Simulation summary

Crystal & Symmetry & Method & Remark & Result \\
\hline
MgZn2Be2Te5 & P1 & r²SCAN+rVV10 & - & cell volume V 266.2 Å³; number of atoms in the cell 10; volume per atom 26.62 Å³ \\
anatase (TiO$_2$) & - & PBE & - & cell volume (Z = 4) 140.4 Å³ \\
zircon ScVO$_4$ & - & r2SCAN & - & cell volume (Z = 4) 281.3 Å³; volume per atom 11.72 Å³ \\
87R-SiC & - & r²SCANh & - & unit cell volume (hexagonal axes) 1788 Å³; number of formula units Z 87; volume per atom 10.27 Å³ \\
CsKAs3 & Fmmm & r2SCAN & - & unit cell volume 1455 Å³; number of formula units Z 8; volume per atom 36.37 Å³ \\
Hf-Ti-Ir compound HfTiIr$_2$ & P4/mmm & r2SCAN & - & cell volume V 64.40 Å³; number of formula units Z 1 \\
Ir6TaScB & #216 & PBE & - & volume of the conventional unit cell 519.4 Å³; number of formula units Z 4 \\
indium aluminum gallium oxide In$_2$AlGaO$_6$ & R3 & PBEsol & - & conventional cell volume (hexagonal axes) 326.7 Å³; number of atoms in the cell 30 \\
C$_8$H$_7$BrO$_2$Ru & P$\bar{1}$ & LDA & doubtful: the cell isn't fully relaxed & cell volume V 415.5 Å³; number of atoms in the cell 38 \\
barium lanthanum tin oxide BaLa$_2$SnO$_6$ & R3 & r2SCAN & - & cell volume V (hexagonal axes) 507.0 Å³; number of atoms in the cell 30 \\
Ga4 N3 Sb1 & P$\bar{4}$3m & PBEsol & - & volume of the conventional unit cell 119.8 Å³; number of atoms in the cell 8 \\
W2C & P-31m & PBE & - & cell volume 113.6 Å³; number of atoms in the cell 9 \\